Calculated properties

* monoclinic ordered Sn₀.₁₂₅Ge₀.₁₂₅Si₀.₇₅ in Pm, #6: LC-ωPBE calculated band gap 4.67 eV
* tetragonal CuGaSe₄Sn in I4̄, #82, T = 600 K: r2SCAN+rVV10 cubic anharmonic force as a percentage of the harmonic force at classical thermal displacements 28, four-phonon percentage of the total scattering rate of heat-carrying phonons 18, percentage of lattice thermal conductivity from wave-like tunnelling 4
* rhombohedral H₆InO₆Rb₃ in R3̄c, #167: r2SCAN+SOC magnitude of the valence-band spin splitting 0.00 meV, α (VB spin splitting) 0.00 eV Å, magnitude of the conduction-band spin splitting 0.00 meV, linear spin-splitting coefficient of the conduction band 0.00 eV Å
* rhombohedral scandium aluminate in R3̄, #148, conduction electrons: r2SCAN+SOC S at carrier concentration 1e+18 cm⁻³ and T = 600 K -846 μV/K, S at carrier concentration 1e+19 cm⁻³ and T = 600 K -648 μV/K, S at carrier concentration 1e+20 cm⁻³ and T = 600 K -449 μV/K, S at carrier concentration 1e+21 cm⁻³ and T = 600 K -252 μV/K
* trigonal Ge₄K₂O₇ in P3̄m1, #164: r2SCAN formation energy per atom -1.79 eV per atom
* cubic Ir(111) on a cubic SrTe(100) substrate: r2SCAN+rVV10 (remark: this method failed a lab check: work of separation) work of separation (WoS) 1.46 J m-2
* tetragonal AlCInTi₂ in P4/mmm, #123: PET-OMAD-S (machine-learned potential) lowest zone-center optical phonon frequency (negative if imaginary) 161.9 1/cm
* orthorhombic EuHo₂S₄ in Pnma, #62: r2SCAN V/N 23.7 Å³/atom
* orthorhombic O₈PuSc₂Y in Cmmm, #65: r2SCAN shifted to the HSE06 gap calculated onset–gap separation (E_onset − E_gap) 0.05 eV, lowest photon energy with direct absorption coefficient α_dir ≥ 10 μm⁻¹ 3.00 eV, coefficient of direct absorption for 589 nm light 0.00 per μm, η_max of an ideal 0.5 μm thick solar cell (direct transitions only) 8.1 %
* tetragonal CoGdIn₅ in P4/mmm, #123: r2SCAN minimum cobalt–indium bond distance d_min 2.69 angstrom, minimum gadolinium–indium bond distance d_min 3.22 angstrom
* cubic F₁₂Mn₄Na₃ in Im3̄, #204: HSE06 calculated spin-resolved band gap (one channel) 9.09 eV
* wurtzite aluminum nitride, V(N) center: PBE0 (remark: at or just beyond a band edge in HSE06) (2−/3−) CTL above the VBM 6.25 eV, (2−/3−) CTL below the CBM 0.08 eV
* orthorhombic Al₂O₆Te in Pnnm, #58: r2SCAN energy above the convex hull 88 meV per atom, energy of cohesion 5.24 eV per atom, density ρ 5.05 g cm⁻³, formation energy with SOC -2.284 eV per atom
* orthorhombic Ca₃La₃Pd₄ in Amm2, #38: r2SCAN V/N 26.8 Å³/atom
* monoclinic CrO₆RuSr₂ in C2/m, #12: r2SCAN+U shifted to the HSE06 gap n (E ∥ b, λ = 589 nm) 3.07, n (λ = 589 nm, E nearly ⊥ ab) 3.08, principal refractive index at 589 nm (6° from a) 3.09
* hexagonal AlC₂STi₄ in P6̄m2, #187: PBEsol bulk modulus B 163 GPa